First-principles data

When ZnSnO₃ (zinc tin oxide) (C2/m, no. 12) is calculated with MACE-MPA-0+D3(BJ) (machine-learned potential), the volume of the conventional unit cell is 249.4 Å³, the number of formula units Z is 4 and the volume per atom is 12.47 Å³.